Task: estimate the r2SCAN with HSE06 band edges result for ZrO₂ covered by Co₃Zr (remark: a learned potential made the glass; doubtful).
Answer: hole injection barrier 3.90 eV